Simulation summary

Task: estimate the r²SCAN, of the electrons alone result for InBa<sub>3</sub>Se<sub>4</sub>Cl (I4/mcm).
Answer: birefringence magnitude 0.105 and refractive index n 2.283

Q: What does r²SCAN, of the electrons alone give for Ruddlesden-Popper ZrBa<sub>2</sub>O<sub>4</sub>?
A: The birefringence magnitude is 0.033 and the refractive index n is 2.041.

Q: What does r²SCAN, of the electrons alone, at long wavelengths give for ordered Ga<sub>0.5</sub>Al<sub>0.5</sub>As (R3m)?
A: The birefringence magnitude is 0.030 and the refractive index n is 3.111.

Task: estimate the r²SCAN, of the electrons alone result for lutetium oxyiodide (Pmmn).
Answer: birefringence magnitude 0.236 and refractive index n 1.983

Task: estimate the r²SCAN, of the electrons alone result for SbPS4 (P-1).
Answer: birefringence magnitude 0.824 and refractive index n 2.605

Q: What does r²SCAN, of the electrons alone, at long wavelengths give for barium digermanide (Pnma)?
A: The birefringence magnitude is 0.126 and the refractive index n is 3.467.

Q: What does r²SCAN, of the electrons alone, at long wavelengths give for sodium nickel phosphide (Na<sub>2</sub>NiP<sub>2</sub>) (Cmcm)?
A: The birefringence magnitude is 2.264 and the refractive index n is 3.830.

Q: What does r²SCAN, of the electrons alone, at long wavelengths give for lead scandium fluoride (Pb<sub>3</sub>ScF<sub>9</sub>) (R-3)?
A: The birefringence magnitude is 0.004 and the refractive index n is 1.758.

Q: What does r²SCAN, of the electrons alone, at long wavelengths give for YSBr (Pmmn)?
A: The birefringence magnitude is 0.240 and the refractive index n is 2.078.

Q: What does HSE06, of the electrons alone, at long wavelengths give for beta-lithium metatitanate (C2/c)?
A: The birefringence magnitude is 0.271 and the refractive index n is 2.015.

Task: estimate the r²SCAN, of the electrons alone result for Cs2SrBr4 (I-42d).
Answer: birefringence magnitude 0.016 and refractive index n 1.726

Measurements on La(OH)3 (P63/m) find a refractive index of 1.76 (at 589 nm).
Q: What does HSE06, of the electrons alone, at long wavelengths give for hexagonal lanthanum hydroxide?
A: The birefringence magnitude is 0.055 and the refractive index n is 1.730.